DFT-PBEsol predicts that CdO2S2Sr2Zn in Cm, No. 8 has a unit cell volume of 324.8 Å³, a number of formula units Z of 2 and a volume per atom of 20.30 Å³.
DFT-PBEsol predicts that palladium monosilicide (PdSi) in I4/mcm, No. 140 has a unit cell volume of 309.2 Å³, a number of formula units Z of 8 and a volume per atom of 19.32 Å³.
DFT-PBEsol gives KH2OBr2Cl in Pc a unit cell volume of 309.0 Å³ and a number of formula units Z of 2.
DFT-r2SCAN predicts that HgMg3S2Te2 in P3m1, No. 156 has a unit cell volume of 226.8 Å³ and a number of atoms in the cell of 8.